At the r2SCAN+U level, Ba3MnTa2O9 (barium manganese tantalate) in No. 164 shows a phonon entropy Sph(50 K) of 32 J/(mol K), a phonon entropy Sph(100 K) of 111 J/(mol K), a phonon entropy Sph(200 K) of 260 J/(mol K), a phonon entropy Sph(298 K) of 374 J/(mol K), a phonon entropy Sph(600 K) of 606 J/(mol K) and a phonon entropy Sph(1000 K) of 790 J/(mol K).
According to DFT-r2SCAN, Co2ZrAl in Fm-3m has a phonon entropy Sph(50 K) of 4.4 J/(mol K), a phonon entropy Sph(100 K) of 24.4 J/(mol K), a phonon entropy Sph(200 K) of 70.4 J/(mol K), a phonon entropy Sph(298 K) of 104.8 J/(mol K), a phonon entropy Sph(600 K) of 170.8 J/(mol K) and a phonon entropy Sph(1000 K) of 221.2 J/(mol K).
At the r2SCAN+U level, trirutile Cr2MoO6 shows a phonon entropy Sph(50 K) of 3.6 J/(mol K), a phonon entropy Sph(100 K) of 21.6 J/(mol K), a phonon entropy Sph(200 K) of 77.4 J/(mol K), a phonon entropy Sph(298 K) of 134.1 J/(mol K), a phonon entropy Sph(600 K) of 264.6 J/(mol K) and a phonon entropy Sph(1000 K) of 372.6 J/(mol K).
At the DFT-r2SCAN level, Os1 P1 S1 in No. 14 shows a phonon entropy Sph(50 K) of 2.4 J/(mol K), a phonon entropy Sph(100 K) of 12.0 J/(mol K), a phonon entropy Sph(200 K) of 37.5 J/(mol K), a phonon entropy Sph(298 K) of 60.0 J/(mol K), a phonon entropy Sph(600 K) of 107.1 J/(mol K) and a phonon entropy Sph(1000 K) of 144.0 J/(mol K).
At the r2SCAN+rVV10 level, Ge1 Si1 Te3 in No. 162 shows a phonon entropy Sph(50 K) of 37.0 J/(mol K), a phonon entropy Sph(100 K) of 89.5 J/(mol K), a phonon entropy Sph(200 K) of 159.5 J/(mol K), a phonon entropy Sph(298 K) of 205.5 J/(mol K), a phonon entropy Sph(600 K) of 290.0 J/(mol K) and a phonon entropy Sph(1000 K) of 353.0 J/(mol K).
According to r2SCAN+U, Mn2 O6 Sn1 Zn1 in No. 146 has a phonon entropy Sph(50 K) of 9 J/(mol K), a phonon entropy Sph(100 K) of 41 J/(mol K), a phonon entropy Sph(200 K) of 118 J/(mol K), a phonon entropy Sph(298 K) of 187 J/(mol K), a phonon entropy Sph(600 K) of 339 J/(mol K) and a phonon entropy Sph(1000 K) of 461 J/(mol K).
According to DFT-r2SCAN, Ba1 O12 Sn4 Zn3 in No. 204 has a phonon entropy Sph(50 K) of 28 J/(mol K), a phonon entropy Sph(100 K) of 106 J/(mol K), a phonon entropy Sph(200 K) of 276 J/(mol K), a phonon entropy Sph(298 K) of 418 J/(mol K), a phonon entropy Sph(600 K) of 724 J/(mol K) and a phonon entropy Sph(1000 K) of 968 J/(mol K).
At the DFT-r2SCAN level, Bi1 Ca1 La1 O6 Sr1 in No. 7 shows a phonon entropy Sph(50 K) of 20 J/(mol K), a phonon entropy Sph(100 K) of 69 J/(mol K), a phonon entropy Sph(200 K) of 164 J/(mol K), a phonon entropy Sph(298 K) of 241 J/(mol K), a phonon entropy Sph(600 K) of 398 J/(mol K) and a phonon entropy Sph(1000 K) of 522 J/(mol K).
At the DFT-r2SCAN level, 3R-AgScO2 shows a phonon entropy Sph(50 K) of 10.8 J/(mol K), a phonon entropy Sph(100 K) of 29.2 J/(mol K), a phonon entropy Sph(200 K) of 64.0 J/(mol K), a phonon entropy Sph(298 K) of 93.2 J/(mol K), a phonon entropy Sph(600 K) of 155.2 J/(mol K) and a phonon entropy Sph(1000 K) of 204.0 J/(mol K).
At the DFT-r2SCAN level, L12 ScPd3 in Pm-3m shows a phonon entropy Sph(50 K) of 13.6 J/(mol K), a phonon entropy Sph(100 K) of 49.2 J/(mol K), a phonon entropy Sph(200 K) of 106.0 J/(mol K), a phonon entropy Sph(298 K) of 143.2 J/(mol K), a phonon entropy Sph(600 K) of 211.2 J/(mol K) and a phonon entropy Sph(1000 K) of 262.0 J/(mol K).
According to r2SCAN+rVV10, Br4 I2 Pd1 Rb2 in No. 139 has a phonon entropy Sph(50 K) of 119.7 J/(mol K), a phonon entropy Sph(100 K) of 236.7 J/(mol K), a phonon entropy Sph(200 K) of 378.0 J/(mol K), a phonon entropy Sph(298 K) of 464.4 J/(mol K), a phonon entropy Sph(600 K) of 619.2 J/(mol K) and a phonon entropy Sph(1000 K) of 733.5 J/(mol K).
At the DFT-r2SCAN level, Ba3WO6 in P-1 shows a phonon entropy Sph(50 K) of 38 J/(mol K), a phonon entropy Sph(100 K) of 102 J/(mol K), a phonon entropy Sph(200 K) of 206 J/(mol K), a phonon entropy Sph(298 K) of 283 J/(mol K), a phonon entropy Sph(600 K) of 441 J/(mol K) and a phonon entropy Sph(1000 K) of 564 J/(mol K).